Calculated properties

Task: estimate the DFT-r2SCAN result for KNa2PO3S (space group Cm) (-1.5% biaxial strain in the (001) plane, other dimensions held).
Answer: softest optical mode frequency at q = 0 (negative if unstable) 93.70 cm⁻¹, ⟨ε_∞⟩ 2.671 and zero-frequency electronic refractive index (directional average) 1.634

Task: estimate the r²SCAN+D3(BJ) result for orthorhombic silicon disulfide (space group Ibam) (uniaxial [100] strain of +3%, laterally clamped).
Answer: softest optical mode frequency at q = 0 (negative if unstable) 70.50 cm⁻¹